Sn₂Te₃ (space group R-3m) by DFT-PBEsol → unit cell volume (hexagonal axes) 456.8 Å³, number of formula units Z 3
Sc₄Se₃STe₂ (space group Cm) by rVV10 → unit cell volume (20 atoms) 512.7 Å³
SnCdS₂ (space group P-3m1) by PET-OMat-S (machine-learned potential) → unit cell volume (Z = 1) 92.95 Å³
Al₂Zr₂O₇ (space group Fd-3m) by hybrid DFT (HSE06) → unit cell volume 965.9 Å³, number of atoms in the cell 88, volume per atom 10.98 Å³
GaB₃As₃Bi (space group P3m1) by PET-OMAD-S (machine-learned potential) → unit cell volume 138.8 Å³, number of atoms in the cell 8
WNiRu (space group P2₁/m) by DFT (r2SCAN) → unit cell volume 158.9 Å³, number of formula units Z 4
ScInF₆ (space group Fm-3m) by DFT (r2SCAN) → unit cell volume (Z = 4) 544.3 Å³
ScGaN₂ (space group P3m1) by DFT-PBE → unit cell volume (4 atoms) 52.91 Å³, volume per atom 13.23 Å³
pyrite-type PdN2 (space group Pa-3) by DFT (r2SCAN) → unit cell volume (Z = 4) 127.3 Å³
SiBi₄Se₇ (space group P-3m1) by optB88-vdW → unit cell volume (Z = 1) 344.6 Å³
TiPtSe₂Te₂ (space group P3m1) by PBE+D3(BJ) → unit cell volume 275.0 Å³, number of formula units Z 2
MgNiP (space group I4/mmm) by PET-OMat-S (machine-learned potential) → unit cell volume (12 atoms) 170.8 Å³
TaMoReSe₆ (space group Cm) by rev-vdW-DF2 → unit cell volume 374.8 Å³, number of atoms in the cell 18, volume per atom 20.82 Å³
PtTe (space group R3m) by hybrid DFT (HSE06) → unit cell volume (hexagonal axes, 18 atoms) 399.7 Å³, volume per atom 22.21 Å³
CoGe₂ (space group Fm-3m) by LAK → unit cell volume (Z = 4) 182.7 Å³
NbO (space group Pm-3m) by hybrid DFT (HSE06) → unit cell volume (Z = 3) 73.78 Å³
TaWMoP₃ (space group P3m1) by DFT (r2SCAN) → unit cell volume (Z = 1) 89.17 Å³
Nb₆Mo₅Co (space group Immm) by DFT (r2SCAN) → unit cell volume 392.6 Å³, number of atoms in the cell 24
KPt₄P (space group C2/m) by DFT (r2SCAN) → unit cell volume 487.4 Å³, number of atoms in the cell 24
Pt₂Ag₅ (space group C2/m) by DFT-PBEsol → unit cell volume 224.9 Å³, number of formula units Z 2, volume per atom 16.07 Å³
AgBSi₄N₄ (space group P-43m) by DFT-PBEsol → unit cell volume 278.6 Å³, number of atoms in the cell 10
Mn4Ni (space group I4/m) by DFT-PBEsol → unit cell volume (10 atoms) 103.1 Å³
Ba₃Cu₂As₂F₂ (space group R-3m) by DFT (r2SCAN) → unit cell volume (hexagonal axes) 630.7 Å³, number of formula units Z 3, volume per atom 23.36 Å³
ScTlGeF₆ (space group P312) by DFT-PBEsol → unit cell volume (Z = 1) 166.0 Å³, volume per atom 18.45 Å³